{"formula": "gadolinium orthoferrite", "sg": "Pnma, orthorhombic", "xc": "r2SCAN+U and HSE06", "total (electronic + ionic) dielectric constant": 25.6}
{"formula": "BaSr2CaSe4", "sg": "Cmmm", "case": "-1.5% biaxial strain in the (010) plane", "xc": "PBEsol", "total (electronic + ionic) dielectric constant": 11.9}
{"formula": "SrHgF4", "sg": "P4/mmm, tetragonal", "xc": "PBEsol", "total (electronic + ionic) dielectric constant": 9.3}
{"formula": "KUO3", "sg": "Pm-3m", "xc": "r2SCAN+U and HSE06", "total (electronic + ionic) dielectric constant": 17.5}